Formula  Theory  Remark  Result
Fm-3m GeTe(111) on R-3m GeSb2Te4(0001)  r2SCAN+rVV10  -  work of separation W_sep 0.48 J m-2; closest atomic contact across the interface 3.14 angstrom
P-3m1 MgI2(0001) on P63mc CdS(0001)B, fit 2  r2SCAN+rVV10  -  work of separation W_sep 0.319 J m-2; closest atomic contact across the interface 3.26 angstrom; interface dipole Δ -0.601 eV
P-3m1 PdTe2(0001) on P-3m1 HfS2(0001)  r2SCAN+rVV10  this method failed a lab check: work of separation  work of separation W_sep 0.28 J m-2
ZnTe (110) (F-43m)/Tl2O (0001) (R-3m)  r2SCAN+rVV10  -  work of separation W_sep 0.223 J m-2; closest atomic contact across the interface 3.83 angstrom; interface dipole Δ -0.0152 eV
InNbO4 (110) (P2/c)/ZnS (110) (F-43m)  r2SCAN+rVV10  -  work of separation W_sep 1.12 J m-2; closest atomic contact across the interface 2.03 angstrom; interface dipole Δ -0.588 eV
BeTe (100) (F-43m)/MgF2 (100) (P4_2/mnm)  r2SCAN+rVV10  -  work of separation W_sep 0.445 J m-2; closest atomic contact across the interface 1.56 angstrom; interface dipole Δ 0.946 eV
Fm-3m NdTe(100) on 4H SiC(0001)A  r2SCAN+rVV10  this method failed a lab check: work of separation  work of separation W_sep 2.30 J m-2
Ca4Bi2O (001) (I4/mmm)/HfO2 (11-1) (P2_1/c)  r2SCAN+rVV10  -  work of separation W_sep 0.73 J m-2; closest atomic contact across the interface 2.22 angstrom; interface dipole Δ 0.29 eV
NiS (11-20) (R3m)/TiGa3 (112) (I4/mmm)  r2SCAN+rVV10  -  work of separation W_sep 2.19 J m-2; closest atomic contact across the interface 2.30 angstrom; interfacial contact potential 1.47 eV
Sb (0001) (R-3m)/Mo2B (101) (I4/mcm)  r2SCAN+rVV10  -  work of separation W_sep 2.34 J m-2; closest atomic contact across the interface 2.37 angstrom; interfacial contact potential 0.03 eV
P2O5 (100) (Pnma)/GaF3 (10-14) (R-3c)  r2SCAN+rVV10  -  work of separation W_sep 0.630 J m-2; closest atomic contact across the interface 1.97 angstrom; interface dipole Δ -1.34 eV
Pt3Sn (111) deposited on BaO-ended BaZrO3 (001) (cubic perovskite structure)  r2SCAN+rVV10  this method failed a lab check: a work of adhesion's change between two substrates  work of separation W_sep 0.910 J m-2; W_adh (upper limit 2 × metal surface energy) 0.907 J m-2; equilibrium contact angle 118 °
P63/mmc Ti2AlN(0001) on P63/m Ca5P3O12F(0001)  r2SCAN+rVV10  this method failed a lab check: work of separation  work of separation W_sep 0.79 J m-2
AlN (10-10) (P6_3mc)/BN (0001) (P6_3/mmc)  r2SCAN+rVV10  -  work of separation W_sep 0.37 J m-2; closest atomic contact across the interface 1.70 angstrom; interface dipole Δ 0.26 eV
ZrO2 (001) (P4_2/nmc)/LuN (100) (Fm-3m)  r2SCAN+rVV10  -  work of separation W_sep 1.55 J m-2; closest atomic contact across the interface 2.15 angstrom; interface dipole Δ 1.01 eV
P4132 Ta3Al2C(110) on I4/mmm Pt2Si(112)  r2SCAN+rVV10  -  work of separation W_sep 4.02 J m-2; closest atomic contact across the interface 2.39 angstrom; interfacial contact potential -1.25 eV
SnSe2 (0001) (P-3m1)/MoSe2 (0001) (P6_3/mmc), fit 2  r2SCAN+rVV10  -  work of separation W_sep 0.281 J m-2; closest atomic contact across the interface 3.52 angstrom; interface dipole Δ 0.162 eV
F-43m CdSe(110) on F-43m SiGe(110)  r2SCAN+rVV10  -  work of separation W_sep 1.16 J m-2; closest atomic contact across the interface 2.32 angstrom; interface dipole Δ -0.286 eV
Fm-3m Au(111) on Ima2 Ca2Al2O5(010)  r2SCAN+rVV10  this method failed a lab check: work of separation  work of separation W_sep 1.02 J m-2
TiAl (101) (P4/mmm)/Si3N4 (10-10) (P31c)  r2SCAN+rVV10  this method failed a lab check: work of separation  work of separation W_sep 3.27 J m-2
Ru (0001) deposited on ZrSiO4 (101) (zircon structure)  r2SCAN+rVV10  this method failed a lab check: a work of adhesion's change between two substrates  work of separation W_sep 1.35 J m-2; W_adh (upper limit 2 × metal surface energy) 1.35 J m-2; equilibrium contact angle 126 °
TiN (100) (Fm-3m)/Sr2NI (10-14) (R-3m)  r2SCAN+rVV10  this method failed a lab check: work of separation  work of separation W_sep 0.750 J m-2
LaYO3 (100) (Pnma)/BaZrO3 (110) (Pm-3m)  r2SCAN+rVV10  -  work of separation W_sep 2.70 J m-2; closest atomic contact across the interface 2.11 angstrom; interface dipole Δ -0.37 eV
SrSb2O6 (10-11) (P-31m)/CdZnTe2 (100) (P-4m2) [zincblende (110)]  r2SCAN+rVV10  -  work of separation W_sep 0.45 J m-2; closest atomic contact across the interface 2.22 angstrom; interface dipole Δ -0.01 eV
Pt (111) (Fm-3m)/ThSe2 (001) (Pnma), fit 2  r2SCAN+rVV10  this method failed a lab check: work of separation  work of separation W_sep 2.14 J m-2
Tl (0001) deposited on SrO-ended SrTiO3 (001) (cubic perovskite structure)  r2SCAN+rVV10  this method failed a lab check: a work of adhesion's change between two substrates  work of separation W_sep 0.53 J m-2; W_adh (upper limit 2 × metal surface energy) 0.53 J m-2; equilibrium contact angle 83 °
Zr5Si3 (10-11) (P6_3/mcm)/La (111) (Fm-3m)  r2SCAN+rVV10  -  work of separation W_sep 2.58 J m-2; closest atomic contact across the interface 2.91 angstrom; interfacial contact potential 0.08 eV
KAuO2 (010) (Pmmm)/BaTiO3 (110) (P4mm)  r2SCAN+rVV10  -  work of separation W_sep 0.366 J m-2; closest atomic contact across the interface 2.52 angstrom; interface dipole Δ -1.75 eV
Al (111) deposited on HfC (001) (rock salt structure)  r2SCAN+rVV10  -  work of separation W_sep 2.12 J m-2; W_adh (upper limit 2 × metal surface energy) 2.06 J m-2; equilibrium contact angle 0 °; vertical distance across the interface 2.33 angstrom
Si2CN4 (100) (Aea2)/Ca3BiN (100) (Pm-3m), fit 2  r2SCAN+rVV10  -  work of separation W_sep 1.74 J m-2; closest atomic contact across the interface 1.69 angstrom; interface dipole Δ 1.75 eV
Ni2Si (100) (Pnma)/CsH (100) (Fm-3m)  r2SCAN+rVV10  this method failed a lab check: work of separation  work of separation W_sep 1.15 J m-2
ZrSi2 (010) (Cmcm)/La2Hf2O7 (110) (Fd-3m)  r2SCAN+rVV10  this method failed a lab check: work of separation  work of separation W_sep 1.78 J m-2